Task: estimate the HSE06 result for Cu2ZnIn2Se2S3 (Cm, no. 8).
Answer: formation energy -0.67 eV/atom

Q: What does r2SCAN+rVV10 give for VTeF (Cmc21, no. 36)?
A: The formation energy is -1.65 eV/atom.

Q: What does PET-MAD-S 1.6 (machine-learned potential) give for Y2Ag2SiGe (P-6m2, no. 187) (periodic 1/1 multilayer)?
A: The formation energy is -0.64 eV/atom.

Q: What does r2SCAN+rVV10 give for K2CuAuCl6 (I4/mmm)?
A: The formation energy is -1.31 eV/atom.

Task: estimate the r²SCAN result for LaYNiPt (Amm2, no. 38).
Answer: formation energy -0.80 eV/atom

Q: What does MS2 give for VNi (P4/mmm, no. 123)?
A: The formation energy is -0.19 eV/atom.

Task: estimate the r²SCAN result for CaIrO3F (P63/mmc, no. 194).
Answer: formation energy -1.83 eV/atom

Task: estimate the r2SCAN+rVV10 result for NaPaBr4 (C2/m, no. 12).
Answer: formation energy -1.62 eV/atom